With DFT (PBE), we obtain for Be7 Mg1 (P$\bar{6}$m2) (remark: doubtful: the cell and its end members may not have kept one structure) a ΔH$_{mix}$ from the P63/mmc end members Be and Mg of 256.2 meV per atom.